Computed values

Q: What does GGA-PBE give for MoCo2B4 [Immm]?
A: The bulk modulus is 306 GPa.

Task: estimate the GGA-PBE result for the wurtzite silver bromide(11-20) surface (13.1 Å thick film).
Answer: surface ionization energy 6.1 eV
Measurements on AgBr (Fm-3m) find a surface ionisation energy of 6 eV (photoemission threshold).